Computed values

compound, symmetry, method, unit cell volume [Å³], number of atoms in the cell, volume per atom [Å³]
ordered Sn0.5Ge0.125Si0.375, Pmm2, PET-OMat-S (machine-learned potential), 226.7, 8, 28.34